{"formula": "Nb7Co", "sg": "No. 229", "xc": "PBEsol+DMFT", "electronic heat capacity coefficient γ [mJ/(mol K²)]": 21.288}